Simulation summary

Calculations on C14H11ClN2OS (space group P-1, triclinic) with r²SCAN+rVV10 yield a formation energy relative to the convex hull of 236 meV atom⁻¹, a crystal binding energy relative to isolated atoms of 5.11 eV/atom and a mass density of 1.54 g/cm³.